MgNi2O4 [P-1] / HSE06 / computed Eg^dir: 2.09 eV
CsPdPuCl6 [P312] / r2SCAN+U / computed Eg^dir: 1.09 eV / computed band gap with SOC: 0.79 eV
C20H22N2NiO10S2 [P-1, No. 2] / r2SCAN+rVV10 / computed Eg^dir: 2.27 eV
ZnScAlS4 [Imma, No. 74] / r2SCAN / computed Eg^dir: 1.44 eV
CuVS2 [P63/mmc, No. 194] / HSE06 / computed Eg^dir: 0.61 eV
Cs2KMoCl6 [Fm-3m, No. 225] / HSE06 / computed Eg^dir: 3.76 eV
NiMnF8 [C2/m, No. 12] / HSE06 / computed Eg^dir: 1.04 eV
C8H10O8P2U [P21/c] / HSE06 / computed Eg^dir: 3.04 eV / computed band gap with SOC: 2.91 eV / computed minimum direct band gap with spin-orbit coupling: 2.91 eV
CsMnRuCl6 [P312, No. 149] / HSE06 / computed Eg^dir: 2.04 eV
Cs2V5O13 [I4mm, No. 107] / HSE06 / computed Eg^dir: 2.62 eV
(PCl4)(ICl2) [P-421m, No. 113] / HSE06 / computed Eg^dir: 3.36 eV / computed band gap with SOC: 3.04 eV / computed minimum direct band gap with spin-orbit coupling: 3.14 eV
Co3Nb(PO4)4 [Pm] / r2SCAN+U / computed Eg^dir: 0.89 eV
CsRbTl2Br4 [P2/m, No. 10] / r2SCAN+rVV10 / computed Eg^dir: 3.46 eV / computed band gap with SOC: 3.15 eV
NiTiF6 [Fm-3m, No. 225] / HSE06 / computed Eg^dir: 5.19 eV
C14H7Cl2FN2O3 [P-1, No. 2] / HSE06 / computed Eg^dir: 3.22 eV / computed band gap with SOC: 3.20 eV
La2TaNbO2N4 [P1] / r2SCAN / computed Eg^dir: 1.57 eV / computed band gap with SOC: 1.43 eV